Calculated properties

crystal  space group  system  method  remark  result
Ba6 Ga4 O15 Y2  P2/c  -  DFT-HSE06  -  calculated VBM–CBM gap 5.4 eV
Ba2 O1 Te1  P4/nmm  N replacing Te (N_{Te}), in the growth that favours it most  r2SCAN+rVV10 with HSE06 band edges  -  energy of defect formation with the Fermi level at the gap centre 2.34 eV
alpha-Bi2O2(SeO3)  -  Pb replacing Bi (Pb_{Bi}), site 4c at 0.38 0.25 0.47, in the growth that favours it most  r2SCAN+rVV10 with HSE06 band edges  further charges may be stable  E_f(q = -1, EF = E_VBM) 1.99 eV
Au2 Bi2 Sr3  C2/m  -  r2SCAN+rVV10  metallic, and in good metals electrons carry most of the heat  B/G 2.05; longitudinal wave velocity 2.91 km/s; vt 1.58 km/s; average elastic wave velocity vm 1.76 km/s; Debye characteristic temperature 167 K; minimal lattice thermal conductivity (k_min) 0.34 W m⁻¹ K⁻¹